{"formula": "In₄As₃Se", "sg": "I4̄2m", "xc": "r²SCAN+rVV10", "shortest In–As bond length [Å]": 2.65, "shortest In–Se bond length [Å]": 2.75}
{"formula": "Ti₅MoC₆", "sg": "C2/m", "xc": "DFT-r2SCAN", "shortest Ti–C bond length [Å]": 2.15, "shortest Mo–C bond length [Å]": 2.16}
{"formula": "La3O2N", "sg": "Fddd", "xc": "DFT-r2SCAN", "shortest La–N bond length [Å]": 2.57, "shortest La–O bond length [Å]": 2.57}
{"formula": "LaNiPt₄", "sg": "P6/mmm", "xc": "DFT-r2SCAN", "shortest Ni–Pt bond length [Å]": 2.53, "shortest Pt–Pt bond length [Å]": 2.69, "shortest La–Ni bond length [Å]": 3.11, "shortest La–Pt bond length [Å]": 3.11}
{"formula": "La6Rh2PtN", "sg": "R3", "xc": "DFT-r2SCAN", "shortest La–N bond length [Å]": 2.61, "shortest La–Rh bond length [Å]": 2.86, "shortest La–Pt bond length [Å]": 2.95}
{"formula": "Rb₂NpSi₃O₉", "sg": "P6₃/m", "xc": "DFT-r2SCAN", "shortest Si–O bond length [Å]": 1.60, "shortest Np–O bond length [Å]": 2.24, "shortest Rb–O bond length [Å]": 2.96}
{"formula": "AgScW₂O₈", "sg": "P1", "xc": "DFT-r2SCAN", "shortest W–O bond length [Å]": 1.73, "shortest Sc–O bond length [Å]": 2.08, "shortest Ag–O bond length [Å]": 2.23}
{"formula": "Cr₂ZrO₇", "sg": "Pnnm", "xc": "r²SCAN+U", "shortest Cr–O bond length [Å]": 1.67, "shortest Zr–O bond length [Å]": 2.08}